Calculated properties

Calculations on the (1 0 0) surface of orthorhombic Ba2CaS3 (No. 71) (6.4 Å thick) with DFT-HSE06 yield a calculated E_gap of 2.05 eV.

With DFT-HSE06, we obtain for PbSnBr4 (P2/m) a calculated smallest valence-to-conduction band separation at the same k-point of 2.92 eV, a calculated electronic band gap E_g with SOC included of 2.44 eV and a calculated lowest direct energy gap with spin–orbit effects of 2.61 eV.

Calculations on cubic Ti3Pd2CuO (No. 227) with DFT-r2SCAN yield a r.m.s. velocity on the Fermi surface of 1.97 10⁵ m/s, a plasma frequency along the a axis of 2.33 eV, an ω_p (E ∥ b) of 2.33 eV and a Drude plasma frequency for E ∥ c of 2.33 eV.

With DFT-r2SCAN, we obtain for tetragonal La3Mg2Al (No. 123) a mean atomic volume of 30.3 Å³/atom.

With DFT-PBEsol, we obtain for cubic CrCu3 (No. 221) (remark: not the ground state) a single-crystal elastic constant C12 of 125.3 GPa, a single-crystal elastic constant C44 of 79.06 GPa, a max. atomic spin moment m_s of 3.340 μ_B, an isotropic Poisson ratio (VRH) of 0.337, a polycrystalline P-wave velocity of 5.123 km s⁻¹ and a transverse elastic wave velocity in the polycrystal of 2.543 km s⁻¹.

Calculations on trigonal KMnNpCl6 (No. 163) with DFT-HSE06 yield a calculated smallest valence-to-conduction band separation at the same k-point of 3.79 eV.

Calculations on the interface of ZnO with CdxZn1−xO (x = 0.125), strained to ZnO (0001) with HSE06 + spin-orbit coupling yield a conduction band discontinuity ΔE_c (positive if higher in Cd0.125Zn0.875O) of -0.299 eV, a calculated band gap E_g of ZnO of 2.47 eV and a calculated band gap E_g of Cd0.125Zn0.875O of 2.12 eV.

With DFT-r2SCAN, we obtain for Y2Ir5GaB2 (P4/mbm) an Ir–B nearest-neighbor distance of 2.24 Å, an Ir–Ga nearest-neighbor distance of 2.70 Å and an Y–B nearest-neighbor distance of 2.72 Å.

Calculations on orthorhombic Sc4MgSb5 (No. 71) with r2SCAN+rVV10 yield a Sc–Sb nearest-neighbor distance of 2.91 Å and a Mg–Sb nearest-neighbor distance of 2.93 Å.

With Meep, on r2SCAN, we obtain for Re2IrAl2 (I4/mmm) a contrast of the reticle's dense line/space pattern of 95.4 % and a best focus (BF) difference between two pitches on the photomask of 5.9 nm.

With DFT-r2SCAN, we obtain for tetragonal Mg2Ag9Zn (No. 123) a smallest silver–silver separation d_min of 2.85 Å, an Ag–Zn nearest-neighbor distance of 2.85 Å and a Mg–Ag nearest-neighbor distance of 2.90 Å.

Calculations on La4Mg3Ga (P4/mmm) with DFT-r2SCAN yield a n(La 5d) per atom summed over filled states of 2.6, a DOS-weighted average of E − E_F over occupied La 5d states of -1.24 eV, a n(La 4f) per atom summed over filled states of 0.1, a DOS-weighted average of E − E_F over occupied La 4f states of -0.75 eV, a n(Ga 4s) per atom summed over filled states of 1.2 and a DOS-weighted average of E − E_F over occupied Ga 4s states of -5.99 eV.

With DFT-r2SCAN, we obtain for orthorhombic Li2Sn (No. 63) an interband ε_2 at 3 eV of 17 and an interband ε_2 at 5 eV of 4.2.

Calculations on orthorhombic Lu2Cu2O5 (No. 33) with r2SCAN and HSE06 yield a maximum polar-mode LO frequency ω_LO of 648 cm-1.

With DFT-r2SCAN, we obtain for monoclinic MgIn (No. 12) an unscreened plasma energy of the conduction electrons of 8.64 eV, a minimum unscreened plasma energy over polarizations of 7.42 eV, an energy of the lowest-lying plasmon of 11.37 eV, a plasmonic quality factor −ε_1/ε_2 at 633 nm of 1.4, a solar energy absorption of an opaque layer of 15 % and a T_lum (film thickness 10 nm) of 14 %.

With DFT-HSE06, we obtain for a native Si interstitial in X1-Lu2SiO5 (remark: further charges may be stable) a (4+/2+) charge transition level above the VBM of 2.99 eV, a (4+/2+) charge transition level below the CBM of 3.36 eV, a (2+/0) charge transition level above the VBM of 4.33 eV, a (2+/0) charge transition level below the CBM of 2.02 eV, a (0/2−) charge transition level above the VBM of 4.95 eV and a (0/2−) charge transition level below the CBM of 1.40 eV.

With DFT-r2SCAN, we obtain for the (0001) surface of glaserite-type Cs3NaMo2O8 (terminated by half a plane of Cs, with O beneath) an E_surf of 0.30 J m⁻².

Calculations on monoclinic CuGa5S8 (No. 5) with DFT-r2SCAN yield a band-gap shift per unit pressure of 63.9 meV/GPa, a calculated band gap volume deformation potential of -3.31 eV, a calculated direct band gap deformation potential ∂E_g,dir/∂ln V of -3.31 eV and a B of 51.9 GPa.

With r2SCAN+rVV10, we obtain for monoclinic Rb4Te2S5 (No. 8) a calculated lowest direct energy gap with spin–orbit effects of 1.59 eV.

Calculations on triclinic C20H13N3S (No. 2) with r2SCAN+rVV10 yield an E_above_hull of 224 meV atom⁻¹, an atomization energy per atom of 5.40 eV per atom and a calculated density of 1.44 g/cm^3.

With DFT-HSE06, we obtain for rhombohedral HfTiMoS6 (No. 146) an electronic DOS in a window of about ±0.2 eV centered on the Fermi energy of 0.235 states/eV per atom, a DOS spin polarization near E_F of 99.97 % and a max. atomic spin moment m_s of 1.525 μ_B.

Calculations on tetragonal Ti4FeNi3 (No. 123) with DFT-r2SCAN yield a calculated density of 6.658 g/cm^3, an average nearest-neighbour interatomic distance of 2.570 Å, a lattice parameter a of 2.951 Å, a unit cell dimension c of 12.12 Å and a ⟨d_NN⟩ (Ni site, 12-fold coordination) of 2.709 Å.

With r2SCAN+rVV10, we obtain for Rb3PrPm2Te6 (C2/m) a Pm–Te nearest-neighbor distance of 3.17 Å, a Pr–Te nearest-neighbor distance of 3.21 Å and a Rb–Te nearest-neighbor distance of 3.61 Å.

With DFT-r2SCAN, we obtain for rhombohedral GaRhF6 (No. 148) an electron band mass of 2.80 m0.